DFT results

MnPdAu2 (space group I-4m2)
functional: DFT (r2SCAN)
free-carrier plasma energy without interband screening: 6.30 eV
smallest principal Drude plasma energy ħω_p: 5.67 eV
lowest bulk plasmon energy: 21.82 eV
plasmonic quality factor −ε1/ε2 at 633 nm: 0.11
percentage of solar radiation absorbed by an opaque slab: 39 %
daylight transmission at 10 nm thickness: 27 %

KAsP2S6 (space group #4)
functional: r2SCAN+rVV10
mh* (∥ a): 1.8 mₑ
hole effective mass along [010]: 2.7 mₑ
hole effective mass mh* normal to the (001) plane: 8.4 mₑ

MnFeSiO4 (space group Pnma)
functional: r2SCAN+U
Vzz at the Mn nucleus: 3.07 ×10²¹ V/m²
manganese electric field gradient (EFG) asymmetry parameter: 0.77
magnitude of CQ(Mn): 24.5 MHz
highest NQR transition frequency for Mn: 6.72 MHz
Vzz at the Fe nucleus: 19.1 ×10²¹ V/m²
iron electric field gradient (EFG) asymmetry parameter: 0.25

MgMnSbO6 (space group #163), at 600 K
functional: r2SCAN+U
remark: metallic, and in good metals electrons carry most of the heat; the lattice part leaves out scattering by electrons, so may be too high
lattice component of thermal conductivity (κl): 2.7 W/(m K)
κL (isotopically pure): 2.7 W/(m K)
lattice thermal conductivity at a crystallite size of 100 nm: 2.3 W/(m K)
phononic thermal diffusivity: 0.76 mm²/s
isochoric heat capacity per unit volume: 3.55 MJ/(m³ K)
heat-capacity-weighted phonon–phonon linewidth in per cent of frequency: 4.7

Ag2CdGeTe2Se2 (space group #5)
functional: r2SCAN with spin–orbit coupling
remark: The undoped crystal's own electrons and holes change the coefficient by 10 μV/K or more up to 10¹⁹ per cm³ at 600 K and up to 10²⁰ at 900 K, and the second set's often at heavier doping and lower temperature too. Those values, of which some even have their sign reversed, hang on the gap, and on giving electrons and holes the same relaxation time. r2SCAN usually makes a gap too narrow. HSE06 gives these bands a gap of 0.67 eV
intrinsic carrier concentration ni at T = 300 K: 2.4e+16 per cm³
intrinsic carrier concentration ni at T = 600 K: 9.2e+17 per cm³
intrinsic carrier concentration ni at T = 900 K: 5e+18 per cm³

barium manganese tantalate (Ba3MnTa2O9) (space group #164)
functional: r2SCAN+U
crystal density: 7.66 g cm⁻³
E_compound − E_competing phases: -69 meV per atom
observed: density 7.709 g/cm³ (perovskite, theoretical density from lattice constants)

Sc3In2Se6 (space group #12)
functional: r2SCAN+rVV10
C_abs/V of a small sphere in water (400–700 nm): 7.0 μm²/μm³
C_abs/V of a small sphere in water (700–1350 nm): 2.1 μm²/μm³

CuCdGaS3 (space group #8)
functional: hybrid DFT (HSE06)
calculated E_gap: 1.46 eV

Zr3Te (space group I-4), dilute Sb solute
functional: DFT (r2SCAN)
remark: it replaces Te
solution enthalpy at the solid solubility limit: -0.03 eV
relaxation volume ΔV_rel: 0.8 Å³ per solute atom

cassiterite (stannic oxide), N_O defect
functional: DFT (r2SCAN)
(0/−1) defect level above the top of the valence band: 1.65 eV

film of Au(110) on Bi2Se3(0001)
functional: r2SCAN+rVV10
shortest distance across the interface: 2.60 Å
interface dipole: 0.390 eV

In4AlBi2Sb3 (space group #1)
functional: DFT (r2SCAN)
crystal density: 5.993 g cm⁻³
⟨dNN⟩: 2.780 Å
lattice parameter a: 6.557 Å
b-axis lattice constant: 8.016 Å
unit cell dimension c: 8.028 Å
average distance d_avg from Sb to the 4 nearest atoms: 2.807 Å

film of CoSi(100) on AgTaF6(001)
functional: r2SCAN+rVV10
shortest distance across the interface: 2.17 Å
interface dipole: -0.306 eV

AcPtAl4Si2 (space group #123)
functional: DFT (r2SCAN)
free-carrier plasma energy without interband screening: 4.03 eV
smallest principal Drude plasma energy ħω_p: 2.36 eV
lowest bulk plasmon energy: 15.25 eV
percentage of solar radiation absorbed by an opaque slab: 45 %
daylight transmission at 10 nm thickness: 18 %
hyperbolic bandwidth: 0.00 eV

HgAs2O6 (space group P-31m)
functional: DFT (r2SCAN)
magnitude of CQ(O): 7.94 MHz
highest NQR transition frequency for O: 2.27 MHz

RbErCdBr6 (space group #163)
functional: r2SCAN+rVV10
remark: 4f levels left out
convex hull distance ΔE_hull: 26 meV per atom
crystal density: 4.33 g cm⁻³

IrPt (space group #221)
functional: DFT-PBEsol
crystal density: 21.64 g cm⁻³
⟨dNN⟩: 2.682 Å
lattice parameter a: 3.097 Å
shortest interatomic distance involving Pt: 2.682 Å

HfSnO4 (space group #119), at 300 K
functional: DFT (r2SCAN)
median speed of heat-carrying phonons along the highest-κ direction: 2.3 km s⁻¹
median relaxation time τ of the heat carriers in the direction of maximum thermal conductivity: 15 ps

LaMgRhIn3 (space group #51)
functional: DFT (r2SCAN)
unscreened plasma frequency: 3.51 eV
rms band velocity at the Fermi level: 4.96 ×10⁵ m/s
ρ0 × λ: 21.6 ×10⁻¹⁶ Ω m²
minimum plasma frequency: 3.40 eV
largest principal plasma frequency: 3.69 eV
ρλ along the most favorable axis: 20.4 ×10⁻¹⁶ Ω m²

Na4Rh3IrSe8 (space group #166)
functional: DFT (r2SCAN)
ΔHf: -0.81 eV/atom

Ce(CN2)Br (space group #11)
functional: r2SCAN shifted to the HSE06 gap
zero-frequency electronic refractive index: 1.99
ion-clamped dielectric constant: 3.96
refractive index n (λ = 589 nm): 2.02
double refraction at long wavelengths: 0.343
birefringence at 589 nm: 0.364
Abbe value: 44

Rh4Ga3Si (space group #139)
functional: DFT (r2SCAN)
C_abs/V of a small sphere in water (400–700 nm): 16 μm²/μm³
C_abs/V of a small sphere in water (700–1350 nm): 6.4 μm²/μm³

Sc3PdGa2AlGe2 (space group Amm2)
functional: DFT (r2SCAN)
ρλ along the worst axis: 28.3 ×10⁻¹⁶ Ω m²

Zr5MnFe4 (space group #123)
functional: DFT (r2SCAN)
unscreened plasma frequency: 2.79 eV
rms band velocity at the Fermi level: 2.85 ×10⁵ m/s
ρ0 × λ: 19.6 ×10⁻¹⁶ Ω m²
minimum plasma frequency: 2.17 eV
largest principal plasma frequency: 3.05 eV
ρλ along the most favorable axis: 16.3 ×10⁻¹⁶ Ω m²